Computed values

alpha-quartz silica (P3_221) by rev-vdW-DF2 -> energy difference ΔE with respect to the P3121 phase 0.00 meV/atom